SevenNet-l3i5 (machine-learned potential) gives Zr2Ta2WRe (space group C2/m) a volume of the conventional unit cell of 232.1 Å³ and a number of formula units Z of 2.
SevenNet-0 (machine-learned potential) gives BeCu2SiSe4 (space group Pmm2) a volume of the conventional unit cell of 161.4 Å³, a number of formula units Z of 1 and a volume per atom of 20.17 Å³.
PBE predicts that Y2TaAsO8 (space group Cm) has a volume of the conventional unit cell (Z = 2) of 298.6 Å³.
PET-OMat-S (machine-learned potential) gives AgAu2InSb2 (space group P-4m2) a volume of the conventional unit cell (Z = 1) of 147.9 Å³ and a volume per atom of 24.66 Å³.
r²SCAN gives Y3Cu3Si (space group C2/m) a volume of the conventional unit cell of 565.6 Å³ and a number of formula units Z of 4.
PET-OMAD-S (machine-learned potential) gives ZrSiC2 (space group P3m1) a volume of the conventional unit cell (12 atoms) of 158.1 Å³.
r2SCAN+rVV10 gives Ag3SnTe2 (space group C2/m) a volume of the conventional unit cell of 658.1 Å³ and a number of formula units Z of 4.
PBEsol gives Mg3CdTe4 (space group Cm) a volume of the conventional unit cell of 537.9 Å³ and a number of formula units Z of 2.
PBE gives SrCaHfTiO6 (space group F-43m) a volume of the conventional unit cell of 521.9 Å³, a number of formula units Z of 4 and a volume per atom of 13.05 Å³.
r2SCAN+rVV10 gives NbICl4 (space group C2/c) a volume of the conventional unit cell (24 atoms) of 706.3 Å³ and a volume per atom of 29.43 Å³.
HSE06+D3 gives delafossite AgScO2 (space group R-3m) a volume of the conventional unit cell (hexagonal axes, Z = 3) of 161.2 Å³.
PET-OMat-S (machine-learned potential) predicts that FePb2TaO6 (space group Fm-3m) has a volume of the conventional unit cell (40 atoms) of 506.4 Å³.
PET-OMat-S (machine-learned potential) gives Ni4GeSi3 (space group Pm) a volume of the conventional unit cell of 99.95 Å³, a number of atoms in the cell of 8 and a volume per atom of 12.49 Å³.
r²SCAN gives TiMnFe (space group Imma) a volume of the conventional unit cell (Z = 4) of 161.4 Å³ and a volume per atom of 13.45 Å³.
r²SCAN gives Cd2HgTe3 (space group Cmc2_1) a volume of the conventional unit cell of 848.6 Å³ and a number of atoms in the cell of 24.
PET-OMat-S (machine-learned potential) gives Ta5NbCN2 (space group P3m1) a volume of the conventional unit cell of 123.5 Å³ and a number of atoms in the cell of 9.
PBEsol gives Nb6Cr7 (space group R-3m) a volume of the conventional unit cell (hexagonal axes, 39 atoms) of 559.3 Å³ and a volume per atom of 14.34 Å³.
PBEsol gives HfMo3N4 (space group P4/mmm) a volume of the conventional unit cell of 82.40 Å³ and a number of atoms in the cell of 8.
LDA gives TiC (space group Cmmm) a volume of the conventional unit cell of 39.97 Å³ and a number of atoms in the cell of 4.
PET-OMat-S (machine-learned potential) predicts that magnesium hydride (MgH2) (space group Pnma) has a volume of the conventional unit cell (Z = 4) of 99.58 Å³.
EAM (force field) gives Co2Ag (space group I4/mmm) a volume of the conventional unit cell of 79.97 Å³ and a number of formula units Z of 2.
PBE gives Sc3InN4 (space group Cmmm) a volume of the conventional unit cell of 190.2 Å³, a number of formula units Z of 2 and a volume per atom of 11.89 Å³.
r2SCAN+rVV10 predicts that sodium tetrachlorogallate (NaGaCl4) (space group P2_12_12_1) has a volume of the conventional unit cell of 596.2 Å³ and a number of formula units Z of 4.
PBEsol gives AgAlSiSe4 (space group I-4) a volume of the conventional unit cell (Z = 2) of 344.3 Å³.